Computed values

Cs2KMoBrF5 [I4mm]; DFT (PBEsol); cell volume V: 466.1 Å³; number of formula units Z: 2; volume per atom: 23.31 Å³
AgMg5 intermetallic [#140]; r2SCAN meta-GGA; cell volume V (24 atoms): 538.6 Å³; volume per atom: 22.44 Å³
hexagonal manganese telluride; r2SCAN+rVV10; cell volume V: 96.16 Å³; number of atoms in the cell: 4; volume per atom: 24.04 Å³
ScPt2Cd [I-4m2]; BEEF-vdW; cell volume V: 142.2 Å³; number of atoms in the cell: 8; volume per atom: 17.78 Å³